Simulation summary

intermetallic Ru2GaSn in Fm-3m | r2SCAN | bare intraband plasma frequency ħω_p 6.38 eV | energy of the lowest-lying plasmon 19.73 eV | solar absorptivity of the opaque material 45 % | visible light transmittance of a 10 nm film 26 % | mean interband ε″ (800–2500 nm) 4.6
intermetallic HfPt6Cu in P4/mmm | r2SCAN | bare intraband plasma frequency ħω_p 5.13 eV | lowest principal unscreened plasma frequency 4.62 eV | solar absorptivity of the opaque material 37 % | visible light transmittance of a 10 nm film 12 % | hyperbolic bandwidth 0.00 eV | mean interband ε″ (800–2500 nm) 37
intermetallic Sr2PdCu in P21/m | r2SCAN | bare intraband plasma frequency ħω_p 3.88 eV | lowest principal unscreened plasma frequency 3.00 eV | energy of the lowest-lying plasmon 6.47 eV | localized surface plasmon resonance quality factor −ε_1/ε_2 at 633 nm 0.45 | solar absorptivity of the opaque material 47 % | visible light transmittance of a 10 nm film 43 %
calcium aluminum silicide Ca2AlSi in Amm2 | r2SCAN | bare intraband plasma frequency ħω_p 2.58 eV | lowest principal unscreened plasma frequency 1.42 eV | energy of the lowest-lying plasmon 12.64 eV | interband absorption onset energy 0.38 eV | solar absorptivity of the opaque material 55 % | visible light transmittance of a 10 nm film 33 %
Mg4PdCu in I422 | r2SCAN | bare intraband plasma frequency ħω_p 6.68 eV | lowest principal unscreened plasma frequency 6.17 eV | energy of the lowest-lying plasmon 10.00 eV | localized surface plasmon resonance quality factor −ε_1/ε_2 at 633 nm 1.6 | solar absorptivity of the opaque material 19 % | visible light transmittance of a 10 nm film 31 %
HfSbTe in Immm | r2SCAN+rVV10 | bare intraband plasma frequency ħω_p 1.59 eV | lowest principal unscreened plasma frequency 0.93 eV | energy of the lowest-lying plasmon 18.40 eV | solar absorptivity of the opaque material 52 % | visible light transmittance of a 10 nm film 28 % | hyperbolic bandwidth 0.00 eV
D019 MoIr3 | r2SCAN | bare intraband plasma frequency ħω_p 5.55 eV | lowest principal unscreened plasma frequency 5.50 eV | solar absorptivity of the opaque material 36 % | visible light transmittance of a 10 nm film 10 % | hyperbolic bandwidth 0.00 eV | mean interband ε″ (800–2500 nm) 49
intermetallic Pd6Cu5Ag in Cmmm | r2SCAN | bare intraband plasma frequency ħω_p 6.42 eV | lowest principal unscreened plasma frequency 6.10 eV | localized surface plasmon resonance quality factor −ε_1/ε_2 at 633 nm 0.58 | solar absorptivity of the opaque material 33 % | visible light transmittance of a 10 nm film 30 % | hyperbolic bandwidth 0.00 eV